Calculated properties

Ti₂NbMn₃ (space group P4/mmm) by r2SCAN => bulk modulus 134 GPa
Sr₆ZnIn (space group I4/mmm) by r2SCAN => bulk modulus 18 GPa
AgZn3InS5 (space group P21) by r2SCAN => bulk modulus 70 GPa
DyFeSi (space group P4/nmm) by r2SCAN => bulk modulus 95 GPa
tantalum diphosphide (space group P-1) by r2SCAN => bulk modulus 172 GPa
K3MnCrO8 (space group R3m) by r2SCAN => bulk modulus 31 GPa
Nb₄C₂PS (space group P-6m2) by PBEsol => bulk modulus 227 GPa
manganosite (manganese(II) oxide) by r2SCAN => bulk modulus 165 GPa; vs lab value: bulk modulus = 147.27 GPa (rock salt, 296 K, adiabatic, pulse ultrasonics)
Y₆In₂O (space group Fm-3m) by r2SCAN => bulk modulus 65 GPa
Ag₂HgSnTeSe₃ (space group P1) by r2SCAN => bulk modulus 43 GPa
Rh8Pd (space group I4/mmm) by PET-OMat-S (machine-learned potential) => bulk modulus 234 GPa
barium pyrovanadate (space group P-1) by r²SCAN+U => bulk modulus 47 GPa
Ta₂FeSi₂ (space group C2/m) by r2SCAN => bulk modulus 213 GPa
sodium hexabromorhenate (space group R-3) by r²SCAN+rVV10 => bulk modulus 15 GPa
NiIr₃ (space group C2/m) by r2SCAN => bulk modulus 319 GPa
PtPbSe (space group Pca2₁) by PET-MAD-S 1.6 (machine-learned potential) => bulk modulus 96 GPa